r²SCAN gives Ga8Au2Ni3 in Cmmm a computed Eg (with SOC) of 0.00 eV.
r²SCAN+rVV10 gives LiYCdBr6 in P-31c an average QTAIM atomic volume of Li of 4.2 Å3, an average QTAIM atomic volume of Y of 14.6 Å3, an average QTAIM atomic volume of Cd of 16.8 Å3 and an average QTAIM atomic volume of Br of 36.9 Å3.